| Formula | Space group | Case | Theory | Remark | Defect formation energy E^f for a mid-gap Fermi level [eV] |
|---|---|---|---|---|---|
| Nb2SiTe4 | P21/c | interstitial H, in the growth that favours it most | r2SCAN+rVV10 with HSE06 band edges | - | 1.47 |
| Al$_8$SbAs$_7$ | F$\bar{4}$3m | As-site vacancy, Wyckoff position 24g (0.5, 0.25, 0.25), chemical potential limit giving the lowest defect formation energy | r2SCAN with HSE06 band edges | - | 2.70 |
| half-Heusler LiAlGe | - | B atom occupying a Ge lattice site, in the growth regime where the defect forms most readily | r2SCAN with HSE06 band edges | - | 0.77 |
| h-BN | P6$_3$/mmc | Li interstitial, in the growth regime where the defect forms most readily | r2SCAN+rVV10 with HSE06 band edges | further charges may be stable; The perfect crystal gains by a distortion that a defect or a carrier set off in another calculation, so it is probably unstable at 0 K, and these numbers are for the undistorted form | 0.03 |